monoclinic CrKF₃(0 2 1) surface, top layer 2 F, then F, from the bulk band edges by HSE06 hybrid DFT → surface EA 1.4 eV